Computed values

Br6 Cd1 Cl2 Sr3 in C2/m | r2SCAN+rVV10 shifted to the HSE06 gap | direct optical absorption onset E_onset at 1 μm⁻¹: 4.62 eV | computed onset energy in excess of the band gap Eg: 0.20 eV | direct optical absorption onset E_onset at 10 μm⁻¹: 5.27 eV | optical absorption coefficient for vertical transitions at a wavelength of 589 nm: 0.00 per μm | ideal solar cell efficiency for a 0.5 μm thick absorber with direct absorption only: 0.0 %
C₁₆H₁₇IN₂O₃ in P-1 | r2SCAN+rVV10 shifted to the HSE06 gap | direct optical absorption onset E_onset at 1 μm⁻¹: 4.19 eV | computed onset energy in excess of the band gap Eg: 0.00 eV | direct optical absorption onset E_onset at 10 μm⁻¹: 4.27 eV | optical absorption coefficient for vertical transitions at a wavelength of 589 nm: 0.00 per μm | ideal solar cell efficiency for a 0.5 μm thick absorber with direct absorption only: 0.0 %
CaMnF5 in C2/c | r2SCAN+U shifted to the HSE06 gap | direct optical absorption onset E_onset at 1 μm⁻¹: 4.01 eV | computed onset energy in excess of the band gap Eg: 0.16 eV | direct optical absorption onset E_onset at 10 μm⁻¹: 6.62 eV | optical absorption coefficient for vertical transitions at a wavelength of 589 nm: 0.00 per μm | ideal solar cell efficiency for a 0.5 μm thick absorber with direct absorption only: 0.0 %
C₁₁H₆Li₂N₆O in Ima2 | r2SCAN+rVV10 shifted to the HSE06 gap | direct optical absorption onset E_onset at 1 μm⁻¹: 4.27 eV | computed onset energy in excess of the band gap Eg: 0.22 eV | direct optical absorption onset E_onset at 10 μm⁻¹: 5.86 eV | optical absorption coefficient for vertical transitions at a wavelength of 589 nm: 0.00 per μm | ideal solar cell efficiency for a 0.5 μm thick absorber with direct absorption only: 0.0 %
Cs3Pr2SmSe6 in C2/m | r2SCAN+rVV10 shifted to the HSE06 gap (remark: 4f levels left out) | direct optical absorption onset E_onset at 1 μm⁻¹: 3.09 eV | computed onset energy in excess of the band gap Eg: 0.52 eV | direct optical absorption onset E_onset at 10 μm⁻¹: 3.22 eV | optical absorption coefficient for vertical transitions at a wavelength of 589 nm: 0.00 per μm | ideal solar cell efficiency for a 0.5 μm thick absorber with direct absorption only: 2.9 %
Y2O2(CO3) in Cmcm | r2SCAN shifted to the HSE06 gap | direct optical absorption onset E_onset at 1 μm⁻¹: 6.57 eV | computed onset energy in excess of the band gap Eg: 0.54 eV | direct optical absorption onset E_onset at 10 μm⁻¹: 7.27 eV | optical absorption coefficient for vertical transitions at a wavelength of 589 nm: 0.00 per μm | ideal solar cell efficiency for a 0.5 μm thick absorber with direct absorption only: 0.0 %
Cs1 K2 O5 Pu1 in Immm | r2SCAN shifted to the HSE06 gap | direct optical absorption onset E_onset at 1 μm⁻¹: 3.36 eV | computed onset energy in excess of the band gap Eg: 0.18 eV | direct optical absorption onset E_onset at 10 μm⁻¹: 3.46 eV | optical absorption coefficient for vertical transitions at a wavelength of 589 nm: 0.00 per μm | ideal solar cell efficiency for a 0.5 μm thick absorber with direct absorption only: 2.0 %
Cs2UCl2F4 in C2/m | r2SCAN+U shifted to the HSE06 gap | direct optical absorption onset E_onset at 1 μm⁻¹: 5.98 eV | computed onset energy in excess of the band gap Eg: 2.22 eV | direct optical absorption onset E_onset at 10 μm⁻¹: 6.14 eV | optical absorption coefficient for vertical transitions at a wavelength of 589 nm: 0.00 per μm | ideal solar cell efficiency for a 0.5 μm thick absorber with direct absorption only: 0.0 %
F6 K3 Rh1 in C2/m | r2SCAN shifted to the HSE06 gap | direct optical absorption onset E_onset at 1 μm⁻¹: 4.78 eV | computed onset energy in excess of the band gap Eg: 0.07 eV | direct optical absorption onset E_onset at 10 μm⁻¹: 8.10 eV | optical absorption coefficient for vertical transitions at a wavelength of 589 nm: 0.00 per μm | ideal solar cell efficiency for a 0.5 μm thick absorber with direct absorption only: 0.0 %
Cs2Cu2ZrSe4 in C222 | r2SCAN+rVV10 shifted to the HSE06 gap | direct optical absorption onset E_onset at 1 μm⁻¹: 2.99 eV | computed onset energy in excess of the band gap Eg: 0.37 eV | direct optical absorption onset E_onset at 10 μm⁻¹: 3.57 eV | optical absorption coefficient for vertical transitions at a wavelength of 589 nm: 0.00 per μm | ideal solar cell efficiency for a 0.5 μm thick absorber with direct absorption only: 4.0 %
Li1 Mo1 O6 P1 in Pbcn | r2SCAN shifted to the HSE06 gap | direct optical absorption onset E_onset at 1 μm⁻¹: 4.32 eV | computed onset energy in excess of the band gap Eg: 0.28 eV | direct optical absorption onset E_onset at 10 μm⁻¹: 4.88 eV | optical absorption coefficient for vertical transitions at a wavelength of 589 nm: 0.00 per μm | ideal solar cell efficiency for a 0.5 μm thick absorber with direct absorption only: 0.0 %
ErBO3 in C2/c | r2SCAN shifted to the HSE06 gap (remark: 4f levels left out) | direct optical absorption onset E_onset at 1 μm⁻¹: 7.64 eV | computed onset energy in excess of the band gap Eg: 0.20 eV | direct optical absorption onset E_onset at 10 μm⁻¹: 7.99 eV | optical absorption coefficient for vertical transitions at a wavelength of 589 nm: 0.00 per μm | ideal solar cell efficiency for a 0.5 μm thick absorber with direct absorption only: 0.0 %